1. In1 Ir1 Rh1 Ti1 [I-4m2, no. 119], +0.5% biaxial strain in the (001) plane: r2SCAN atomic volume 16 Å³ per atom